Computed values

According to r2SCAN, CmB2 (P6/mmm) has a cell volume V of 37.50 Å³ and a number of atoms in the cell of 3.